[DFT (r2SCAN)] Hf2Co4AgAu in I4/mmm: density of electronic states g(E) within roughly 0.4 eV on either side of the Fermi level = 0.426 states/eV per atom, spin polarization near the Fermi level = -58.84 %, frequency of the highest optical mode at Γ in the computed cell = 250.5 1/cm, highest spin magnetic moment among all atomic sites = 0.793 μ_B, HfCo₂Au–HfCo₂Ag mixing energy (P4/mmm endmembers as reference) = -0.547 meV per atom
[DFT (r2SCAN)] Mg₃Ni₂Ga in Fd-3m, Cᵢ× center, 24-site supercell: density of electronic states g(E) within roughly 0.4 eV on either side of the Fermi level = 0.416 states/eV per atom
[optPBE-vdW] TaIr₂Cu in P4/mmm, Hf_{Ta} center, 1 out of 8: density of electronic states g(E) within roughly 0.4 eV on either side of the Fermi level = 0.265 states/eV per atom
[HISS] ScPdAuCu in I-4m2, Ag_{Pd} center, 1 out of 8: density of electronic states g(E) within roughly 0.4 eV on either side of the Fermi level = 0.305 states/eV per atom